Computed values

HSE06 hybrid DFT predicts that Sr₄PbSn in P2₁/m, monoclinic has a calculated band gap Eg of 0.5 eV.